Calculated properties

| Formula | Space group | Theory | Volume of the unit cell (hexagonal axes, Z = 3) [Å³] | Volume per atom [Å³] |
|---|---|---|---|---|
| La₂Zn₁₇ | R-3m | DFT (r2SCAN) | 928.0 | 16.28 |